First-principles data

Ti3Te2 (#139)
functional: r2SCAN+DMFT at 600 K with a fixed double counting
DMFT magnetic-ion character of the band-edge states (lesser of the two edge values, 0 if there is no gap or a broad band defines it): 0.00 %
electronic heat capacity coefficient by DMFT: 9.0 mJ/(mol K²)

Hf2TiN4 (Cmc21)
functional: PET-MAD, harmonic, at constant volume, on a structure that the potential relaxed and DFT didn't
MLIP harmonic CV(298 K): 129.5 J/(mol K)

Tb2Ti3Si4 (P41212)
functional: r²SCAN
distance to the convex hull: 0.0 meV/atom
total density of states (TDOS) at EF: 0.61 per eV per atom
bare Sommerfeld coefficient: 12.87 mJ/(mol K²)
mass per unit volume: 5.89 g cm⁻³
net magnetic moment excluding 4f moments: 1.43 μB per formula unit

Sn2RhSc (#63)
functional: r²SCAN
distance to the convex hull: 45 meV/atom
E_coh: 4.63 eV/atom
total density of states (TDOS) at EF: 0.46 per eV per atom
bare Sommerfeld coefficient: 4.32 mJ/(mol K²)
mass per unit volume: 7.87 g cm⁻³
SOC-corrected formation energy: -0.631 eV/atom

Ga3Au3Ca (#11)
functional: r²SCAN
distance to the convex hull: 38 meV/atom
E_coh: 3.44 eV/atom
total density of states (TDOS) at EF: 0.36 per eV per atom
bare Sommerfeld coefficient: 5.88 mJ/(mol K²)
mass per unit volume: 10.35 g cm⁻³
SOC-corrected formation energy: -0.477 eV/atom

Al2NiPt2Ru3 (#123)
functional: PBEsol+DMFT
γ: 20.152 mJ/(mol K²)

Ni5Ba6S15 (#155)
functional: PBEsol+DMFT
γ: 47.79 mJ/(mol K²)

triclinic CaGe2O5
functional: r²SCAN
vibrational entropy at 50 K: 5.6 J/(mol K)
vibrational entropy at 100 K: 26.4 J/(mol K)
vibrational entropy at 200 K: 83.2 J/(mol K)
vibrational entropy at 298 K: 134.4 J/(mol K)
vibrational entropy at 600 K: 250.4 J/(mol K)
vibrational entropy at 1000 K: 346.4 J/(mol K)

ZrHfO (#157)
functional: r2SCAN, harmonic, at constant volume
lattice specific heat at 298 K in the harmonic approximation (r2SCAN): 65.7 J/(mol K)

NbMoSe3Te (Imm2)
functional: PBEsol+DMFT
γ: 7.452 mJ/(mol K²)

La8Bi5As (I-4)
functional: r2SCAN+rVV10
distance to the convex hull: 35 meV/atom
E_coh: 4.73 eV/atom
total density of states (TDOS) at EF: 0.91 per eV per atom
bare Sommerfeld coefficient: 30.0 mJ/(mol K²)
mass per unit volume: 8.00 g cm⁻³
SOC-corrected formation energy: -1.170 eV/atom

amorphous SiO2-Al2O3-B2O3 (19.3 mol% Al2O3 and 14 mol% B2O3, balance SiO2)
functional: r2SCAN+rVV10
remark: a learned potential made the glass
vibrational entropy (300 K): 1.68 k_B per atom
ZPE: 106 meV/atom

Ga2Au2Ba3 (#71)
functional: r²SCAN
distance to the convex hull: 57 meV/atom
E_coh: 3.30 eV/atom
total density of states (TDOS) at EF: 0.53 per eV per atom
bare Sommerfeld coefficient: 8.82 mJ/(mol K²)
mass per unit volume: 7.07 g cm⁻³
SOC-corrected formation energy: -0.648 eV/atom

Ge3P4 (#215)
functional: harmonic phonons in HSE06 (as a correction to r2SCAN's)
phonon entropy at 298 K calculated with the HSE06 hybrid functional: 181.3 J/(mol K)
lattice heat capacity at 298 K from HSE06 harmonic phonons: 152.6 J/(mol K)
high-to-low edge ratio of the lowest-lying vibrational band gap with the HSE06 hybrid functional (1 for a gapless spectrum): 1.09
highest Γ-point phonon frequency without LO-TO splitting (HSE06): 382 cm⁻¹
minimum phonon frequency ω_min from the HSE06 hybrid functional (negative if imaginary, otherwise 0): 0 cm⁻¹
minimum Γ-point optical mode frequency with the HSE06 hybrid functional (imaginary modes negative): 107 cm⁻¹

Pt7V (#139)
functional: r²SCAN
distance to the convex hull: 21 meV/atom
E_coh: 5.85 eV/atom
total density of states (TDOS) at EF: 1.18 per eV per atom
bare Sommerfeld coefficient: 22.16 mJ/(mol K²)
mass per unit volume: 19.58 g cm⁻³
SOC-corrected formation energy: -0.285 eV/atom

FeNi14As (P4/mmm)
functional: r²SCAN
distance to the convex hull: 42 meV/atom
E_coh: 4.58 eV/atom
total density of states (TDOS) at EF: 1.19 per eV per atom
bare Sommerfeld coefficient: 45.0 mJ/(mol K²)
mass per unit volume: 9.17 g cm⁻³

Ir3Co (#139), on the lattice of CoPt3
functional: PBEsol+DMFT
γ: 18.992 mJ/(mol K²)

CoMn4V5 (#123)
functional: r²SCAN
distance to the convex hull: 36 meV/atom
E_coh: 4.28 eV/atom
total density of states (TDOS) at EF: 0.51 per eV per atom
bare Sommerfeld coefficient: 12.0 mJ/(mol K²)
mass per unit volume: 6.88 g cm⁻³

chromium aluminum carbide (Cr2AlC) (#160)
functional: r²SCAN
constant-pressure heat capacity at 300 K: 80.4 J/(mol K)
mass-specific heat capacity at 300 K: 0.561 kJ/(kg K)
electronic heat capacity: 1.2 J/(mol K)
expt.: Cr2AlC (P63/mmc): heat capacity = 84 J/(mol K) (ceramic, 298 K)

IrCo4Ta (#216)
functional: r²SCAN
distance to the convex hull: 16 meV/atom
E_coh: 5.87 eV/atom
total density of states (TDOS) at EF: 0.87 per eV per atom
bare Sommerfeld coefficient: 12.24 mJ/(mol K²)
mass per unit volume: 13.68 g cm⁻³
SOC-corrected formation energy: -0.204 eV/atom

ZnCa2SrBa (#123)
functional: r²SCAN
distance to the convex hull: 69 meV/atom
E_coh: 1.94 eV/atom
total density of states (TDOS) at EF: 0.92 per eV per atom
bare Sommerfeld coefficient: 10.85 mJ/(mol K²)
mass per unit volume: 2.71 g cm⁻³

GaLaN2 (#33)
functional: a learned potential, harmonic, at constant volume, on a structure that the potential relaxed and DFT didn't
MLIP harmonic CV(298 K): 79.2 J/(mol K)

RhZrP (#62)
functional: r²SCAN
mass-specific heat capacity at 300 K: 0.307 kJ/(kg K)
electronic heat capacity: 0.3 J/(mol K)

2H-molybdenum sulfide selenide (MoSeS) (#186)
functional: r2SCAN+rVV10
vibrational entropy at 50 K: 4.8 J/(mol K)
vibrational entropy at 100 K: 18.6 J/(mol K)
vibrational entropy at 200 K: 49.5 J/(mol K)
vibrational entropy at 298 K: 74.1 J/(mol K)
vibrational entropy at 600 K: 122.7 J/(mol K)
vibrational entropy at 1000 K: 160.2 J/(mol K)